According to r2SCAN, hardystonite (Ca2ZnSi2O7) has a hull distance of 8 meV/atom, a cohesive energy per atom of 5.90 eV/atom and a density of 3.42 g/cc. Experimentally, it has a density of 3.357 g/cm³ (hardystonite, X-ray). According to r2SCAN, BaSrPb (Pnma) has a hull distance of 0.0 meV/atom, a cohesive energy per atom of 2.97 eV/atom, a density of 5.64 g/cc and a ΔE_f with SOC of -0.775 eV/atom. According to r²SCAN+rVV10, K3Mg2Cl6F (I4/mmm) has a hull distance of 28 meV/atom, a cohesive energy per atom of 3.73 eV/atom and a density of 2.30 g/cc. According to r²SCAN+rVV10, Fr4USe5 (I4) has a hull distance of 34 meV/atom, a density of 6.15 g/cc and a ΔE_f with SOC of -1.315 eV/atom.